Simulation summary

r2SCAN+rVV10 and r2SCAN predicts that BiGaS5Sr2 in #36 has a strongest infrared line wavenumber of 125 cm^-1, a highest infrared intensity among the vibrational modes of 699 km/mol, a total IR intensity of 3936 km/mol and a highest polar LO phonon frequency of 393 cm^-1. r2SCAN+U and HSE06 predicts that LiMo3O8Y in #156 has a strongest infrared line wavenumber of 406 cm^-1, a highest infrared intensity among the vibrational modes of 2447 km/mol, a total IR intensity of 12661 km/mol and a highest polar LO phonon frequency of 821 cm^-1. r2SCAN predicts that BaGa2O6Te in #15 has a strongest infrared line wavenumber of 331 cm^-1, a highest infrared intensity among the vibrational modes of 1397 km/mol, a total IR intensity of 6869 km/mol and a highest polar LO phonon frequency of 796 cm^-1. r2SCAN predicts that NaO8PrSe2 in #2 has a strongest infrared line wavenumber of 855 cm^-1, a highest infrared intensity among the vibrational modes of 633 km/mol, a total IR intensity of 5579 km/mol and a highest polar LO phonon frequency of 955 cm^-1. r2SCAN gives AlCaO6ScSi in #5 a strongest infrared line wavenumber of 902 cm^-1, a highest infrared intensity among the vibrational modes of 830 km/mol, a total IR intensity of 8120 km/mol and a highest polar LO phonon frequency of 1048 cm^-1. r2SCAN+U and HSE06 predicts that CoMgMnO4 in #10 has a strongest infrared line wavenumber of 414 cm^-1, a highest infrared intensity among the vibrational modes of 2332 km/mol, a total IR intensity of 4742 km/mol and a highest polar LO phonon frequency of 704 cm^-1. r2SCAN+rVV10 and r2SCAN gives La4N2Se3 in #12 a strongest infrared line wavenumber of 485 cm^-1, a highest infrared intensity among the vibrational modes of 2891 km/mol, a total IR intensity of 8864 km/mol and a highest polar LO phonon frequency of 587 cm^-1. r2SCAN gives AlO6Sc3 in #36 a strongest infrared line wavenumber of 290 cm^-1, a highest infrared intensity among the vibrational modes of 975 km/mol, a total IR intensity of 9564 km/mol and a highest polar LO phonon frequency of 848 cm^-1. r2SCAN predicts that δ′-O3SiSr has a strongest infrared line wavenumber of 897 cm^-1, a highest infrared intensity among the vibrational modes of 524 km/mol, a total IR intensity of 3183 km/mol and a highest polar LO phonon frequency of 1096 cm^-1. r2SCAN+rVV10 and r2SCAN predicts that PdN2F2 in C2/m has a strongest infrared line wavenumber of 443 cm^-1, a highest infrared intensity among the vibrational modes of 482 km/mol, a total IR intensity of 568 km/mol and a highest polar LO phonon frequency of 547 cm^-1. r2SCAN+U and HSE06 predicts that FeK2NaO3 in #67 has a strongest infrared line wavenumber of 591 cm^-1, a highest infrared intensity among the vibrational modes of 665 km/mol, a total IR intensity of 2971 km/mol and a highest polar LO phonon frequency of 734 cm^-1. r2SCAN gives InNbO8Te2 in #29 a strongest infrared line wavenumber of 589 cm^-1, a highest infrared intensity among the vibrational modes of 2071 km/mol, a total IR intensity of 14815 km/mol and a highest polar LO phonon frequency of 922 cm^-1.